Simulation summary

PBEsol+DMFT run on HfTiO (P2/m), 1 + 1 superlattice finished: maximum dynamically screened moment of a d shell in the paramagnetic state = 0.075 μB, largest instantaneous d-shell magnetic moment = 1.555 μB, quasiparticle mass renormalization = 1.148
DFT-r2SCAN run on FeNi6Cu (P-6m2) finished: Im ε_inter at ħω = 0.5 eV = 56, Im ε_inter at ħω = 0.75 eV = 45, Im ε_inter at ħω = 1 eV = 33, Im ε_inter at ħω = 1.25 eV = 31, Im ε_inter at ħω = 1.5 eV = 33, Im ε_inter at ħω = 2 eV = 25
HSE06 + spin-orbit coupling run on Zn2GeSiAs4 (I-42m) finished: intrinsic Seebeck coefficient at room temperature with DOS scattering = -197 μV K⁻¹, intrinsic Seebeck coefficient at 600 K with DOS scattering = -257 μV K⁻¹, intrinsic Seebeck coefficient at 900 K with DOS scattering = -215 μV K⁻¹
DFT-r2SCAN run on kesterite Cu2BeSnSe4, (110) slab, outermost layer Se, subsurface CuSn and, on the other side, outermost layer Se, subsurface CuBe finished: surface energy γ̄ (mean of top and bottom surfaces) = 0.50 J m⁻², average of the principal surface stresses (mean of both faces, tension positive) = 0.6 N/m